Task: estimate the r²SCAN result for tetragonal Zr₂HfGe₂ [P4/mbm, no. 127].
Answer: coherence length without defects in r2SCAN 652 nm, London penetration depth without defects in r2SCAN 73 nm, product of λ and the phonons' mean square energy 152 meV² and logarithmic mean energy of the phonons that couple in r2SCAN 15.8 meV